DFT results

Compound  Symmetry  Theory  Result
tetragonal Ru₃CuAl₂  P4/mmm  MACE-MPA-0 (machine-learned potential)  volume of the unit cell (Z = 1) 80.33 Å³
orthorhombic BaCuSO  Pmmm  SevenNet-0 (machine-learned potential)  cell volume V (4 atoms) 79.92 Å³
monoclinic NaSbS2  C2/c  r2SCANh  unit-cell volume 389.8 Å³; number of formula units Z 4
monoclinic Li₂GeTe₃  C2/m  r2SCAN+rVV10  volume of the conventional unit cell (Z = 4) 589.4 Å³
HgIrF6  R-3  r2SCAN meta-GGA  volume of the conventional unit cell (hexagonal axes) 343.0 Å³; number of atoms in the cell 24
Pd5Ge2  R-3m  GGA-PBEsol  conventional cell volume (hexagonal axes, 21 atoms) 315.4 Å³
trigonal palladium thiophosphate (Pd₃P₂S₈)  P3̄m1  HSEsol  volume of the conventional unit cell 306.5 Å³; number of formula units Z 1
Ti5Nb  P6/mmm  GGA-PBEsol  unit-cell volume (6 atoms) 100.2 Å³
trigonal K₃Bi₂PaO₉  P3̄m1  r2SCAN meta-GGA  unit-cell volume (Z = 1) 227.2 Å³
monoclinic W₄SSe₇  Pm  PBE+D3(BJ)  conventional cell volume (12 atoms) 234.8 Å³
MgZnIn  P-6m2  PET-OMat-S (machine-learned potential)  volume of the conventional unit cell (Z = 1) 63.53 Å³
NbSi  Amm2  GGA-PBEsol  unit cell volume (Z = 2) 62.54 Å³